Calculated properties

r2SCAN+rVV10 shifted to the HSE06 gap gives Ga1 H8 N4 Rb1 [P4/n] a long-wavelength refractive index of 1.68, a high-frequency dielectric constant of 2.81, a 589 nm refractive index of 1.70, an optical anisotropy Δn in the long-wavelength limit of 0.003, a birefringence (λ = 589 nm) of 0.001 and a Vd of 46.
r2SCAN shifted to the HSE06 gap gives Cl1 F4 Rb1 [I4/mcm] a long-wavelength refractive index of 1.59, a high-frequency dielectric constant of 2.52, a 589 nm refractive index of 1.61, an optical anisotropy Δn in the long-wavelength limit of 0.166, a birefringence (λ = 589 nm) of 0.178 and a Vd of 34.
r2SCAN+U+rVV10 shifted to the HSE06 gap predicts that Cl5 Cu1 Fe1 K1 [C2/c] has a long-wavelength refractive index of 2.21, a high-frequency dielectric constant of 4.90, a 589 nm refractive index of 1.64, an optical anisotropy Δn in the long-wavelength limit of 0.748, a birefringence (λ = 589 nm) of 0.437 and a direct absorption edge (α = 1 μm⁻¹) of 0.94 eV.
r2SCAN shifted to the HSE06 gap predicts that H1 N2 Na1 O6 [C2/c] has a long-wavelength refractive index of 1.59, a high-frequency dielectric constant of 2.52, a 589 nm refractive index of 1.61, an optical anisotropy Δn in the long-wavelength limit of 0.316, a birefringence (λ = 589 nm) of 0.336 and a Vd of 39.
r2SCAN shifted to the HSE06 gap gives Ga1 O4 V1 [Cmcm] a long-wavelength refractive index of 2.07, a high-frequency dielectric constant of 4.29, a 589 nm refractive index of 2.13, an optical anisotropy Δn in the long-wavelength limit of 0.088, a birefringence (λ = 589 nm) of 0.087 and a Vd of 27.
r2SCAN+rVV10 shifted to the HSE06 gap predicts that Cs1 Li1 S2 Sn1 [C2/m] has a long-wavelength refractive index of 2.31, a high-frequency dielectric constant of 5.33, a 589 nm refractive index of 2.51, an optical anisotropy Δn in the long-wavelength limit of 0.319, a birefringence (λ = 589 nm) of 0.492 and a direct absorption edge (α = 1 μm⁻¹) of 2.72 eV.
r2SCAN shifted to the HSE06 gap predicts that NaCu3O2 [Ibam] has a long-wavelength refractive index of 2.36, a high-frequency dielectric constant of 5.58, a 589 nm refractive index of 2.56, an optical anisotropy Δn in the long-wavelength limit of 0.155, a birefringence (λ = 589 nm) of 0.248 and a direct absorption edge (α = 1 μm⁻¹) of 2.45 eV.
r2SCAN+rVV10 shifted to the HSE06 gap predicts that C₁₈H₁₇FO₄ [P1̄] has a long-wavelength refractive index of 1.92, a high-frequency dielectric constant of 3.69, a 589 nm refractive index of 2.16, an optical anisotropy Δn in the long-wavelength limit of 0.727, a birefringence (λ = 589 nm) of 1.198 and a direct absorption edge (α = 1 μm⁻¹) of 2.56 eV.
r2SCAN shifted to the HSE06 gap gives Ag2 Ge1 S2 Se2 Sr1 [C2] a long-wavelength refractive index of 2.54, a high-frequency dielectric constant of 6.46, a 589 nm refractive index of 2.76, an optical anisotropy Δn in the long-wavelength limit of 0.196, a birefringence (λ = 589 nm) of 0.275 and a direct absorption edge (α = 1 μm⁻¹) of 2.43 eV.
r2SCAN+U shifted to the HSE06 gap predicts that F6 Rb4 V1 [R3̄c] has a long-wavelength refractive index of 1.47, a high-frequency dielectric constant of 2.17, a 589 nm refractive index of 1.48, an optical anisotropy Δn in the long-wavelength limit of 0.007, a birefringence (λ = 589 nm) of 0.009 and a Vd of 70.
r2SCAN+U shifted to the HSE06 gap predicts that F6 Fr1 Ni1 Tl1 [Imma] has a long-wavelength refractive index of 1.60, a high-frequency dielectric constant of 2.55, a 589 nm refractive index of 1.62, an optical anisotropy Δn in the long-wavelength limit of 0.035, a birefringence (λ = 589 nm) of 0.037 and a Vd of 29.
r2SCAN shifted to the HSE06 gap gives As2 Ba2 O9 Te1 [P1̄] a long-wavelength refractive index of 1.82, a high-frequency dielectric constant of 3.31, a 589 nm refractive index of 1.85, an optical anisotropy Δn in the long-wavelength limit of 0.072, a birefringence (λ = 589 nm) of 0.083 and a Vd of 37.
r2SCAN+U+rVV10 shifted to the HSE06 gap predicts that Cl4 Mn1 Na2 [Cmmm] has a long-wavelength refractive index of 1.65, a high-frequency dielectric constant of 2.73, a 589 nm refractive index of 1.67, an optical anisotropy Δn in the long-wavelength limit of 0.021, a birefringence (λ = 589 nm) of 0.023 and a Vd of 45.
r2SCAN+rVV10 shifted to the HSE06 gap gives Ra3 Se2 Te1 [P3̄m1] a long-wavelength refractive index of 2.21, a high-frequency dielectric constant of 4.90, a 589 nm refractive index of 2.36, an optical anisotropy Δn in the long-wavelength limit of 0.006, a birefringence (λ = 589 nm) of 0.004 and a Vd of 9.5.
r2SCAN shifted to the HSE06 gap gives Np1 O7 P2 [Pa3̄] a long-wavelength refractive index of 1.58, a high-frequency dielectric constant of 2.50, a 589 nm refractive index of 1.60, a Vd of 45, a direct absorption edge (α = 1 μm⁻¹) of 3.97 eV and a calculated absorption onset energy minus bandgap of 0.17 eV.
r2SCAN+rVV10 shifted to the HSE06 gap predicts that C₃H₃N₃S₃ [P1̄] has a long-wavelength refractive index of 2.09, a high-frequency dielectric constant of 4.37, a 589 nm refractive index of 2.22, an optical anisotropy Δn in the long-wavelength limit of 0.635, a birefringence (λ = 589 nm) of 0.774 and a Vd of 10.
r2SCAN+rVV10 shifted to the HSE06 gap gives Cl6 In1 Li2 Tl1 [R3̄] a long-wavelength refractive index of 1.77, a high-frequency dielectric constant of 3.15, a 589 nm refractive index of 1.81, an optical anisotropy Δn in the long-wavelength limit of 0.042, a birefringence (λ = 589 nm) of 0.048 and a Vd of 30.
r2SCAN+U+rVV10 shifted to the HSE06 gap gives Br8 Cr1 In2 [C2/m] a long-wavelength refractive index of 1.90, a high-frequency dielectric constant of 3.63, a 589 nm refractive index of 1.97, an optical anisotropy Δn in the long-wavelength limit of 0.114, a birefringence (λ = 589 nm) of 0.130 and a direct absorption edge (α = 1 μm⁻¹) of 2.55 eV.
r2SCAN+U shifted to the HSE06 gap predicts that F6 Fe1 In1 [P3̄1c] has a long-wavelength refractive index of 1.53, a high-frequency dielectric constant of 2.35, a 589 nm refractive index of 1.55, an optical anisotropy Δn in the long-wavelength limit of 0.016, a birefringence (λ = 589 nm) of 0.017 and a Vd of 48.
r2SCAN shifted to the HSE06 gap predicts that Ag2 Al1 B1 Se4 [I4̄] has a long-wavelength refractive index of 2.58, a high-frequency dielectric constant of 6.68, a 589 nm refractive index of 2.78, an optical anisotropy Δn in the long-wavelength limit of 0.073, a birefringence (λ = 589 nm) of 0.069 and a direct absorption edge (α = 1 μm⁻¹) of 2.62 eV.
r2SCAN shifted to the HSE06 gap predicts that cubic spinel CdIn₂O₄ has a long-wavelength refractive index of 1.99, a high-frequency dielectric constant of 3.98, a 589 nm refractive index of 2.08, a direct absorption edge (α = 1 μm⁻¹) of 2.93 eV, a calculated absorption onset energy minus bandgap of 0.41 eV and a direct absorption edge (α = 10 μm⁻¹) of 3.52 eV.
r2SCAN+rVV10 shifted to the HSE06 gap gives As1 O10 V3 [P4̄m2] a long-wavelength refractive index of 2.20, a high-frequency dielectric constant of 4.82, a 589 nm refractive index of 2.30, an optical anisotropy Δn in the long-wavelength limit of 0.119, a birefringence (λ = 589 nm) of 0.173 and a Vd of 15.
r2SCAN+rVV10 shifted to the HSE06 gap gives Ba3 Ce1 S6 Zr1 [R3̄c] a long-wavelength refractive index of 3.22, a high-frequency dielectric constant of 10.4, a 589 nm refractive index of 2.07, an optical anisotropy Δn in the long-wavelength limit of 1.608, a birefringence (λ = 589 nm) of 0.777 and a direct absorption edge (α = 1 μm⁻¹) of 0.83 eV.
r2SCAN+rVV10 shifted to the HSE06 gap predicts that C₁₆H₁₄N₂NiO₅ [P1̄] has a long-wavelength refractive index of 1.79, a high-frequency dielectric constant of 3.21, a 589 nm refractive index of 1.84, an optical anisotropy Δn in the long-wavelength limit of 0.377, a birefringence (λ = 589 nm) of 0.435 and a Vd of 21.
r2SCAN+rVV10 shifted to the HSE06 gap gives Br6 Li2 Th1 [P3̄1m] a long-wavelength refractive index of 1.86, a high-frequency dielectric constant of 3.47, a 589 nm refractive index of 1.90, an optical anisotropy Δn in the long-wavelength limit of 0.038, a birefringence (λ = 589 nm) of 0.042 and a Vd of 31.
r2SCAN shifted to the HSE06 gap gives Li2CoGeS4 [Pc] a long-wavelength refractive index of 2.15, a high-frequency dielectric constant of 4.64, a 589 nm refractive index of 2.24, an optical anisotropy Δn in the long-wavelength limit of 0.028, a birefringence (λ = 589 nm) of 0.037 and a Vd of 17.
r2SCAN+rVV10 shifted to the HSE06 gap predicts that Cl4 Na1 Pu1 [P4/mmm] has a long-wavelength refractive index of 1.76, a high-frequency dielectric constant of 3.09, a 589 nm refractive index of 1.78, an optical anisotropy Δn in the long-wavelength limit of 0.022, a birefringence (λ = 589 nm) of 0.027 and a Vd of 40.
r2SCAN shifted to the HSE06 gap gives Cu2MgSiSe4 [Pmn21] a long-wavelength refractive index of 2.55, a high-frequency dielectric constant of 6.53, a 589 nm refractive index of 2.80, an optical anisotropy Δn in the long-wavelength limit of 0.074, a birefringence (λ = 589 nm) of 0.062 and a direct absorption edge (α = 1 μm⁻¹) of 2.30 eV.
r2SCAN+rVV10 shifted to the HSE06 gap gives Al1 Br6 Ir1 [C2] a long-wavelength refractive index of 2.14, a high-frequency dielectric constant of 4.56, a 589 nm refractive index of 2.22, an optical anisotropy Δn in the long-wavelength limit of 0.103, a birefringence (λ = 589 nm) of 0.129 and a Vd of 17.
r2SCAN+rVV10 shifted to the HSE06 gap gives Ba2 Hf1 Mg1 S5 [Cmc2₁] a long-wavelength refractive index of 2.34, a high-frequency dielectric constant of 5.49, a 589 nm refractive index of 2.49, an optical anisotropy Δn in the long-wavelength limit of 0.127, a birefringence (λ = 589 nm) of 0.181 and a direct absorption edge (α = 1 μm⁻¹) of 2.66 eV.
r2SCAN+U shifted to the HSE06 gap predicts that Cs1 F12 Tl2 V3 [R3̄m] has a long-wavelength refractive index of 1.60, a high-frequency dielectric constant of 2.55, a 589 nm refractive index of 1.62, an optical anisotropy Δn in the long-wavelength limit of 0.045, a birefringence (λ = 589 nm) of 0.044 and a Vd of 41.
r2SCAN shifted to the HSE06 gap gives Ru1 Sn1 Te1 [P2₁/c] a long-wavelength refractive index of 4.30, a high-frequency dielectric constant of 18.5, a 589 nm refractive index of 4.59, an optical anisotropy Δn in the long-wavelength limit of 0.648, a birefringence (λ = 589 nm) of 0.674 and a direct absorption edge (α = 1 μm⁻¹) of 1.13 eV.